Computed values

| formula | space group | method | one-dimensional root-mean-square displacement of oxygen at 298 K (HSE06) [Å] | average vibrational frequency of oxygen atoms with the HSE06 hybrid functional [cm-1] |
|---|---|---|---|---|
| moganite (silicon(IV) oxide) | No. 15 | harmonic phonons in HSE06 (as a correction to r2SCAN's) | 0.116 | 543 |